Computed values

Calculations on CsTl2AgBr4 (space group Cmcm) with r2SCAN+rVV10 yield an Ag–Br nearest-neighbor distance of 2.69 Å, a Tl–Br nearest-neighbor distance of 3.20 Å and a Cs–Br nearest-neighbor distance of 3.60 Å. Calculations on AgCu₂MnS₄ (space group I4̄2m) with DFT (r2SCAN) yield a Mn–S nearest-neighbor distance of 2.23 Å, a Cu–S nearest-neighbor distance of 2.26 Å and an Ag–S nearest-neighbor distance of 2.51 Å. Calculations on CsPuVS4 (space group P21/m) with r2SCAN+rVV10 yield a V–S nearest-neighbor distance of 2.18 Å, a Pu–S nearest-neighbor distance of 2.77 Å and a Cs–S nearest-neighbor distance of 3.42 Å. With DFT (r2SCAN), we obtain for V₂Cu₃Sb₄ (space group P6₃/mmc) a V–Sb nearest-neighbor distance of 2.61 Å, a closest Cu–Cu contact distance of 2.65 Å and a closest V–V contact distance of 2.65 Å. With DFT (r2SCAN), we obtain for ordered W₀.₅Mo₀.₅ (space group C2/m) a closest Mo–Mo contact distance of 2.73 Å and a W–Mo nearest-neighbor distance of 2.74 Å. Calculations on Nd7VO4Se8 (space group Pbam) with DFT (r2SCAN) yield a V–O nearest-neighbor distance of 1.94 Å, a Nd–O nearest-neighbor distance of 2.36 Å, a V–Se nearest-neighbor distance of 2.68 Å and a Nd–Se nearest-neighbor distance of 2.90 Å. Calculations on ordered Cs₀.₄Na₀.₆Br (space group C2/m) with r2SCAN+rVV10 yield a Na–Br nearest-neighbor distance of 2.85 Å and a Cs–Br nearest-neighbor distance of 3.53 Å. With DFT (r2SCAN), we obtain for La₂CuPtO₆ (space group C2/m) a Cu–O nearest-neighbor distance of 1.96 Å, a Pt–O nearest-neighbor distance of 2.03 Å and a La–O nearest-neighbor distance of 2.36 Å.